First-principles data

According to r2SCAN+rVV10 with HSE06 band edges, antisite Pb on the Te sublattice (PbTe) in altaite (lead(II) telluride) has a zero-phonon line (ZPL) for hole capture at q = +3 of 0.65 eV, a dFC (hole capture, initial charge state +3) of 0.16 eV, a mean energy of the phonons coupled to hole capture by a centre of charge +3 of 10 meV, a lower bound to the Huang-Rhys S factor for hole capture at a centre in charge state +3 of 16.5, a crossing-point barrier for nonradiative multiphonon hole capture by the center in charge state +3 of 0.36 eV and a peak emission energy Eem for hole capture at charge +3 (if radiative) of 0.49 eV.
At the r2SCAN with HSE06 band edges level, a vacancy on the O sublattice (VO) in aluminium tantalate (C2/m, #12) (Wyckoff site 4i, x = 0.14, y = 0, z = 0.03) (remark: further charges may be stable) shows a zero-phonon line (ZPL) for hole capture at q = +1 of 3.87 eV, a dFC (hole capture, initial charge state +1) of 1.67 eV, a mean energy of the phonons coupled to hole capture by a centre of charge +1 of 53 meV, a lower bound to the Huang-Rhys S factor for hole capture at a centre in charge state +1 of 31.7, a crossing-point barrier for nonradiative multiphonon hole capture by the center in charge state +1 of 0.72 eV and a peak emission energy Eem for hole capture at charge +1 (if radiative) of 2.20 eV.
According to r2SCAN with HSE06 band edges, Mn substituting for Sn (MnSn) in ilmenite-type magnesium metastannate (R-3, #148) has a zero-phonon line (ZPL) for electron capture at q = +1 of 3.61 eV, a reorganization energy for electron capture by the q = +1 defect of 0.77 eV, a mean phonon energy Eph for capture of an electron by the +1 charge state of 68 meV, a lower-bound Huang-Rhys factor for capture of an electron by the defect with charge +1 of 11.4, a classical CC-diagram barrier to nonradiative electron trapping by a defect of charge +1 of 2.61 eV and a luminescence band maximum for radiative capture of an electron by the defect with charge +1 of 2.84 eV.
At the r2SCAN with HSE06 band edges level, N substituting for O (NO) in DyRbO2 (R-3m, #166) shows a zero-phonon line (ZPL) for electron capture at q = 0 of 2.65 eV, a reorganization energy for electron capture by the q = 0 defect of 0.94 eV, a mean phonon energy Eph for capture of an electron by the 0 charge state of 41 meV, a lower-bound Huang-Rhys factor for capture of an electron by the defect with charge 0 of 22.8, a classical CC-diagram barrier to nonradiative electron trapping by a defect of charge 0 of 0.78 eV and a luminescence band maximum for radiative capture of an electron by the defect with charge 0 of 1.71 eV.
At the r2SCAN with HSE06 band edges level, interstitial O in MgP2O6 (C2/c) shows a zero-phonon line (ZPL) for electron capture at q = 0 of 4.42 eV, a reorganization energy for electron capture by the q = 0 defect of 4.05 eV, a mean phonon energy Eph for capture of an electron by the 0 charge state of 102 meV, a lower-bound Huang-Rhys factor for capture of an electron by the defect with charge 0 of 39.5 and a classical CC-diagram barrier to nonradiative electron trapping by a defect of charge 0 of 0.01 eV.
At the HSE06 level, H in an interstitial position (H_i) in brannerite-type zinc metavanadate shows a zero-phonon line (ZPL) for hole capture at q = 0 of 2.14 eV, a dFC (hole capture, initial charge state 0) of 0.89 eV, a peak emission energy Eem for hole capture at charge 0 (if radiative) of 1.25 eV and a full width at half maximum of the emission band at room temperature for hole capture at charge 0 of 0.68 eV.
According to r2SCAN with HSE06 band edges, Co substituting for Cd (CoCd) in Cd5OS4 (I-4m2, #119) (Wyckoff position 4e at (0, 0, 0.22)) (remark: further charges may be stable) has a zero-phonon line (ZPL) for hole capture at q = 0 of 0.96 eV, a dFC (hole capture, initial charge state 0) of 0.47 eV, a mean energy of the phonons coupled to hole capture by a centre of charge 0 of 41 meV, a lower bound to the Huang-Rhys S factor for hole capture at a centre in charge state 0 of 11.5, a crossing-point barrier for nonradiative multiphonon hole capture by the center in charge state 0 of 0.12 eV and a peak emission energy Eem for hole capture at charge 0 (if radiative) of 0.48 eV.
At the r2SCAN with HSE06 band edges level, antisite Y on the Rb sublattice (YRb) in YRbO2 (R-3m, #166) (remark: further charges may be stable) shows a zero-phonon line (ZPL) for hole capture at q = +1 of 4.24 eV, a dFC (hole capture, initial charge state +1) of 1.20 eV, a mean energy of the phonons coupled to hole capture by a centre of charge +1 of 40 meV, a lower bound to the Huang-Rhys S factor for hole capture at a centre in charge state +1 of 30.1, a crossing-point barrier for nonradiative multiphonon hole capture by the center in charge state +1 of 1.92 eV and a peak emission energy Eem for hole capture at charge +1 (if radiative) of 3.04 eV.